Computed values

When GeSSb (space group C2/m) is calculated with rev-vdW-DF2, the unit cell volume (Z = 4) is 325.7 Å³.

We ran HSE06 on potassium lanthanum sulfide (space group R-3m) and found that its cell volume V (hexagonal axes, Z = 3) is 350.0 Å³.

When Ga$_3$SiV$_2$ (space group Fdd2) is calculated with r²SCAN, the unit cell volume (Z = 8) is 777.8 Å³.

When AlFeH$_2$O$_4$ (space group Cc) is calculated with r2SCAN+U, the volume of the unit cell is 246.7 Å³ and the number of formula units Z is 4.

We ran r²SCAN on MgB2C6 (space group F222) and found that its volume of the unit cell (36 atoms) is 352.8 Å³ and its volume per atom is 9.800 Å³.

We ran r²SCAN on Ag$_3$NbSe$_3$Te (space group R3m) and found that its unit cell volume (hexagonal axes) is 730.6 Å³ and its number of atoms in the cell is 24.

When Al$_2$AsIn$_2$N$_2$P (space group P1) is calculated with r2SCAN+D3(BJ)-ATM+SOC, the cell volume V (Z = 1) is 138.9 Å³.

When TbV4Ge2 (space group P42/mnm) is calculated with PBE, the unit cell volume is 233.2 Å³ and the number of atoms in the cell is 14.

We ran PBEsol on thallium gallium selenide (space group Pmn2$_1$) and found that its volume of the conventional unit cell is 196.3 Å³, its number of formula units Z is 2 and its volume per atom is 24.54 Å³.

We ran PET-OMAD-S (machine-learned potential) on NbTa$_5$ (space group P2/m) and found that its conventional cell volume (6 atoms) is 105.9 Å³ and its volume per atom is 17.65 Å³.

We ran r²SCAN on Ti4TaN5 (space group C2/m) and found that its cell volume (20 atoms) is 194.8 Å³.

We ran LDA on CoGeMo$_2$ (space group F-43m) and found that its unit cell volume is 215.7 Å³, its number of formula units Z is 4 and its volume per atom is 13.48 Å³.

We ran MACE-MPA-0 (machine-learned potential) on Zn2CdHgS4 (space group P-42m) and found that its unit cell volume is 185.7 Å³ and its number of atoms in the cell is 8.

When V2MnRu3 (space group P4/mmm) is calculated with PBEsol (remark: not the ground state), the volume of the conventional unit cell is 78.90 Å³, the number of atoms in the cell is 6 and the volume per atom is 13.15 Å³.

We ran PET-MAD-S 1.6 (machine-learned potential) on C$_2$PtSi$_2$Sn (space group P3m1) and found that its unit cell volume (6 atoms) is 81.95 Å³.

When inverse Heusler CoFe$_2$Ga is calculated with PBE0, the unit-cell volume is 206.6 Å³ and the number of formula units Z is 4.

When GeSc$_2$SeTe$_3$ (space group R3m) is calculated with rev-vdW-DF2, the unit cell volume (hexagonal axes) is 588.6 Å³ and the number of formula units Z is 3.

When O$_6$Si$_2$Zr (space group C222) is calculated with rigid-ion Morse (force field), the volume of the conventional unit cell is 319.3 Å³ and the number of formula units Z is 2.

When Sn$_2$SrTe$_3$ (space group P-3m1) is calculated with r²SCAN, the volume of the unit cell is 206.8 Å³, the number of atoms in the cell is 6 and the volume per atom is 34.47 Å³.

We ran r²SCAN on CaFeO$_6$Si$_2$ (space group C2/c) and found that its unit-cell volume (40 atoms) is 448.4 Å³ and its volume per atom is 11.21 Å³.

When CoCrIr$_6$ (space group P-6m2) is calculated with r²SCAN, the cell volume (Z = 1) is 109.3 Å³ and the volume per atom is 13.66 Å³.

We ran PBE+D3(BJ) on GaInSSe (space group P3m1) and found that its conventional cell volume is 201.1 Å³ and its number of atoms in the cell is 8.

When Pd5Te (space group Cmmm) is calculated with r²SCAN, the volume of the unit cell is 191.9 Å³, the number of formula units Z is 2 and the volume per atom is 15.99 Å³.

When Dion–Jacobson layered perovskite O$_{10}$RbSr$_2$Ta$_3$ is calculated with r²SCAN, the unit cell volume (16 atoms) is 235.8 Å³.